{"compound": "Hf2CN4", "space_group": "P-3m1, #164", "method": "r2SCAN", "unit cell volume (Z = 1) [Å³]": 86.02, "volume per atom [Å³]": 12.29}
{"compound": "Sr2Ca2SnPb3Te8", "space_group": "C2/m", "method": "PBEsol", "unit cell volume (Z = 2) [Å³]": 1072}
{"compound": "MoSeTe", "space_group": "Pm, #6", "method": "LDA", "unit-cell volume [Å³]": 271.5, "number of atoms in the cell": 12, "volume per atom [Å³]": 22.63}
{"compound": "Mg2CdZnSe4 (magnesium cadmium zinc selenide)", "space_group": "I-42m, #121", "method": "r2SCAN", "unit cell volume [Å³]": 413.9, "number of formula units Z": 2, "volume per atom [Å³]": 25.87}
{"compound": "Y12Hf15N28 (yttrium hafnium nitride)", "space_group": "R3m, #160", "method": "r2SCAN", "cell volume V (hexagonal axes, Z = 3) [Å³]": 2128}
{"compound": "CaZn2AlSi", "space_group": "Imm2", "method": "PBEsol", "cell volume (10 atoms) [Å³]": 178.8, "volume per atom [Å³]": 17.88}
{"compound": "GdY2Zn6Al6", "space_group": "Fmmm", "method": "PBEsol", "volume of the conventional unit cell (Z = 4) [Å³]": 1074, "volume per atom [Å³]": 17.91}
{"compound": "MgCdHg2Se4 (magnesium cadmium mercury selenide)", "space_group": "I-42m, #121", "method": "r2SCAN", "unit-cell volume [Å³]": 456.1, "number of formula units Z": 2}
{"compound": "Rb3YBr6 (rubidium yttrium bromide)", "space_group": "R-3, #148", "method": "r2SCAN", "unit cell volume (hexagonal axes, Z = 3) [Å³]": 1238}
{"compound": "CaNH", "space_group": "R3m", "method": "r2SCAN+rVV10", "volume of the unit cell (hexagonal axes, Z = 3) [Å³]": 99.99}
{"compound": "ScHoO2Br2", "space_group": "Pmmn, #59", "method": "r2SCAN+rVV10", "conventional cell volume [Å³]": 240.8, "number of atoms in the cell": 12}
{"compound": "CdAl4As4Se", "space_group": "R3m", "method": "r2SCAN", "unit-cell volume (hexagonal axes) [Å³]": 715.5, "number of atoms in the cell": 30, "volume per atom [Å³]": 23.85}
{"compound": "OsSi", "space_group": "Pm-3m", "method": "r2SCAN", "unit cell volume (2 atoms) [Å³]": 25.30, "volume per atom [Å³]": 12.65}
{"compound": "Tl2LuYO4", "space_group": "P3m1", "method": "HSE06+D3", "cell volume (Z = 1) [Å³]": 130.3}
{"compound": "KAgSe (potassium silver selenide)", "space_group": "P6_3/mmc, #194", "method": "HSE06", "conventional cell volume [Å³]": 167.9, "number of formula units Z": 2}
{"compound": "Sn2S3 (ditin trisulfide)", "space_group": "C2/m, #12", "method": "r2SCAN+rVV10", "cell volume [Å³]": 230.8, "number of formula units Z": 2, "volume per atom [Å³]": 23.08}